Crystal  Symmetry  Method  Remark  Result  experiment
Ca2N2Se  P-1  r2SCAN  -  energy above hull 45 meV/atom; cohesive energy 4.53 eV/atom; density 3.35 g/cm³  -
C12H11F3N6  P-1  r2SCAN+rVV10  -  energy above hull 324 meV/atom; cohesive energy 4.88 eV/atom; density 1.48 g/cm³  -
Fe3O2(BO3)  P2/m  r2SCAN+U  -  energy above hull 0.0 meV/atom; density 4.75 g/cm³  Fe3O2(BO3) (paigeite, Pbam): density 4.7 g/cm³
Cd2MnBr6  P-31m  r2SCAN+U+rVV10  -  energy above hull 3 meV/atom; density 4.98 g/cm³  -
C8H10ClNO3  P-1  r2SCAN+rVV10  -  energy above hull 193 meV/atom; cohesive energy 4.74 eV/atom; density 1.56 g/cm³  -
CrCl2F  Immm  r2SCAN+U+rVV10  -  energy above hull 20 meV/atom; density 3.13 g/cm³  -
Zn2PtO4  P4_322  r2SCAN  -  energy above hull 0.0 meV/atom; cohesive energy 4.09 eV/atom; density 8.31 g/cm³; formation energy with spin-orbit coupling -1.245 eV/atom  -
In2NpCl3F3  Amm2  r2SCAN  -  energy above hull 179 meV/atom; cohesive energy 4.08 eV/atom; density 5.23 g/cm³  -
RbKVSeS2  C2/m  r2SCAN+rVV10  -  energy above hull 3 meV/atom; cohesive energy 3.94 eV/atom; density 3.01 g/cm³  -
Na3Sc2InS6  C2/m  r2SCAN  -  energy above hull 17 meV/atom; cohesive energy 4.31 eV/atom; density 3.15 g/cm³  -
antifluorite K2O  Fm-3m  r2SCAN  -  energy above hull 0.0 meV/atom; cohesive energy 2.68 eV/atom; density 2.43 g/cm³  cohesive energy 2.72 eV per atom (heats of formation), density 2.32 g/cm³ (CaF2 type)
V4O9  Cmmm  r2SCAN+U  -  energy above hull 77 meV/atom; density 3.54 g/cm³  V4O9 (orthorhombic, Pnma): density 3.77 g/cm³ (X-ray density)
NaBiMn2Cl8  P2/m  r2SCAN+U+rVV10  -  energy above hull 25 meV/atom; density 3.52 g/cm³; formation energy with spin-orbit coupling -1.488 eV/atom  -
Ag2HgSnTe2Se2  C2  r2SCAN+rVV10  -  energy above hull 39 meV/atom; cohesive energy 2.82 eV/atom; density 6.53 g/cm³; formation energy with spin-orbit coupling -0.198 eV/atom  -
NaFe2Cl6  C2  r2SCAN+U+rVV10  -  energy above hull 71 meV/atom; density 2.47 g/cm³  -
UH4I5  I4  r2SCAN+rVV10  -  energy above hull 64 meV/atom; cohesive energy 2.74 eV/atom; density 4.14 g/cm³; formation energy with spin-orbit coupling -0.484 eV/atom  -
C4H5CdClN2O3  P2_1/c  r2SCAN+rVV10  -  energy above hull 164 meV/atom; cohesive energy 4.58 eV/atom; density 2.61 g/cm³  -
PbDyAgCl6  P-31c  r2SCAN+rVV10  4f levels left out  energy above hull 39 meV/atom; density 4.57 g/cm³; formation energy with spin-orbit coupling -1.774 eV/atom  -
KReF6  R-3m  r2SCAN  -  energy above hull 0.0 meV/atom; cohesive energy 4.34 eV/atom; density 4.63 g/cm³; formation energy with spin-orbit coupling -2.628 eV/atom  -
CuCrHfS4  Imma  r2SCAN  -  energy above hull 0.0 meV/atom; cohesive energy 4.91 eV/atom; density 5.38 g/cm³; formation energy with spin-orbit coupling -1.252 eV/atom  -
Tl2TeBr2Cl4  I4/m  r2SCAN+rVV10  -  energy above hull 0.0 meV/atom; cohesive energy 2.63 eV/atom; density 5.26 g/cm³; formation energy with spin-orbit coupling -0.870 eV/atom  -
C11H11NO4  P-1  r2SCAN+rVV10  -  energy above hull 146 meV/atom; cohesive energy 5.08 eV/atom; density 1.61 g/cm³  -
C6H14Cl2Na2O9S2  C2/c  r2SCAN+rVV10  -  energy above hull 166 meV/atom; cohesive energy 4.14 eV/atom; density 1.85 g/cm³  -
Sr4Bi4Mn2Nb4O23  C2/m  r2SCAN+U  -  energy above hull 35 meV/atom; density 6.82 g/cm³; formation energy with spin-orbit coupling -2.524 eV/atom  -
KBa2P5  Cmc2_1  r2SCAN+rVV10  -  energy above hull 7 meV/atom; cohesive energy 3.79 eV/atom; density 3.61 g/cm³  -
Tl3U2PuTe6  C2/m  r2SCAN+rVV10  -  energy above hull 0.0 meV/atom; cohesive energy 4.06 eV/atom; density 8.19 g/cm³  -
La3NpO7  P-1  r2SCAN+U  -  energy above hull 0.0 meV/atom; density 7.12 g/cm³  -
MnInPaO6  P312  r2SCAN+U  -  energy above hull 69 meV/atom; density 7.46 g/cm³; formation energy with spin-orbit coupling -2.648 eV/atom  -
NiTa2F12  P-1  r2SCAN+U+rVV10  -  energy above hull 0.0 meV/atom; density 5.55 g/cm³; formation energy with spin-orbit coupling -3.255 eV/atom  -
C6H5Br3Se  C2/c  r2SCAN+rVV10  -  energy above hull 134 meV/atom; cohesive energy 4.35 eV/atom; density 2.79 g/cm³  -
Ag3(PO4)2  P2_1/c  r2SCAN  -  energy above hull 21 meV/atom; cohesive energy 4.30 eV/atom; density 4.99 g/cm³  -
PbIn2O5  Cmcm  r2SCAN  -  energy above hull 43 meV/atom; cohesive energy 4.20 eV/atom; density 7.18 g/cm³; formation energy with spin-orbit coupling -1.443 eV/atom  -